| crystal | space group | functional | distance to the next valence band of its spin [eV] |
|---|---|---|---|
| magnesium vanadium bromide Mg$_{3}$VBr$_{8}$ | R$\bar{3}$m | r2SCAN+U+rVV10 | 0.01 |
| sodium yttrium plutonium oxide Na$_{2}$YPuO$_{4}$ | P2/m | r²SCAN | 0.00 |